Computed values

SnGeSi₄ [P3m1] by PBEsol → lowest optical phonon at the zone centre (negative if imaginary) 56.53 cm⁻¹, mean lattice thermal conductivity at 300 K 39.43 W/(m K), lattice thermal conductivity across the c axis at 300 K 44.83 W/(m K), lattice thermal conductivity along the c axis at 300 K 28.64 W/(m K), mean lattice thermal conductivity at 300 K with a single isotope of each element 45.50 W/(m K)